DFT results

GFN1-xTB (tight binding) gives 3C-SiC in F-43m (+4.5% uniaxial strain along [111], other dimensions held) a calculated smallest direct gap of 3.614 eV. When unstrained SiC (cubic, F-43m) is measured, the smallest direct gap is 6.0 eV (300 K).